DFT results

With DFT-r2SCAN, we obtain for ErNi₄As₂ [P4₂/mnm, No. 136] an interband ε_2 at 0.5 eV of 99, an interband ε_2 at 0.75 eV of 57, an interband ε_2 at 1 eV of 28, an interband ε_2 at 1.25 eV of 24, an interband ε_2 at 1.5 eV of 19 and an interband ε_2 at 2 eV of 14.

Calculations on CsCl-type MnRh with DFT-r2SCAN yield an interband ε_2 at 3 eV of 17 and an interband ε_2 at 5 eV of 8.3.

With DFT-r2SCAN, we obtain for Zr3Pt3Zn2Al [Amm2] an interband ε_2 at 0.5 eV of 68, an interband ε_2 at 0.75 eV of 45, an interband ε_2 at 1 eV of 23, an interband ε_2 at 1.25 eV of 17, an interband ε_2 at 1.5 eV of 21 and an interband ε_2 at 2 eV of 28.

With DFT-r2SCAN, we obtain for Rh4In3Ga [P4/mmm] an interband ε_2 at 0.5 eV of 27, an interband ε_2 at 0.75 eV of 35, an interband ε_2 at 1 eV of 23, an interband ε_2 at 1.25 eV of 19, an interband ε_2 at 1.5 eV of 17 and an interband ε_2 at 2 eV of 14.

With DFT-r2SCAN, we obtain for RuRhSn₄ [I4/mcm, No. 140] an interband ε_2 at 0.5 eV of 52, an interband ε_2 at 0.75 eV of 35, an interband ε_2 at 1 eV of 30, an interband ε_2 at 1.25 eV of 22, an interband ε_2 at 1.5 eV of 16 and an interband ε_2 at 2 eV of 13.

With DFT-r2SCAN, we obtain for PuIn [P4/mmm, No. 123] an interband ε_2 at 0.5 eV of 85, an interband ε_2 at 0.75 eV of 75, an interband ε_2 at 1 eV of 44, an interband ε_2 at 1.25 eV of 29, an interband ε_2 at 1.5 eV of 31 and an interband ε_2 at 2 eV of 22.

Calculations on Ti₂NbPd [P4/mmm, No. 123] with DFT-r2SCAN yield an interband ε_2 at 3 eV of 15 and an interband ε_2 at 5 eV of 9.0.

With DFT-r2SCAN, we obtain for EuAgP [P6₃/mmc, No. 194] an interband ε_2 at 0.5 eV of 15, an interband ε_2 at 0.75 eV of 12, an interband ε_2 at 1 eV of 6.7, an interband ε_2 at 1.25 eV of 4.0, an interband ε_2 at 1.5 eV of 3.2 and an interband ε_2 at 2 eV of 4.6.